Compound & Space group & Theory & Distance to the next valence band [eV] \\
\hline
C15H11BrN2O & No. 2 & r2SCAN+rVV10 & 0.04 \\
LaScAs2O8 & No. 164 & r²SCAN & 0.04 \\